Calculated properties

According to HSE06 hybrid DFT, substitutional Ge on the P site in skutterudite CoP3 has an ε(0/−1) − E_v of 0.00 eV and an E_c − ε(0/−1) of 0.19 eV.
According to r2SCAN meta-GGA, orthorhombic LaLiGeO4 (Pbcn, #60) has a V_zz at the Li nucleus of 0.27 ×10²¹ V/m², an asymmetry parameter η of the Li EFG tensor of 0.46, a magnitude of the Li quadrupole coupling constant of 0.259 MHz, a highest nuclear quadrupole resonance frequency of lithium of 0.134 MHz, a V_zz at the La nucleus of 7.84 ×10²¹ V/m² and an asymmetry parameter η of the La EFG tensor of 0.14.